TiAl (110)/TiPtGe (110) Schottky contact | r²SCAN+rVV10 with HSE06 band edges (remark: this method failed a lab check: a barrier's change between two metals on one substrate) | electron Schottky barrier 0.989 eV | hole Schottky barrier 0.516 eV